Within r2SCAN, BaSn<sub>4</sub>O<sub>2</sub>(BO<sub>3</sub>)<sub>2</sub> in C2/c is found to have a net magnetisation per formula unit of 0.00 μB.
Ce<sub>3</sub>Pd<sub>3</sub>Bi<sub>4</sub> intermetallic in I-43d was studied in r2SCAN, where its net magnetisation per formula unit equals 0.86 μB.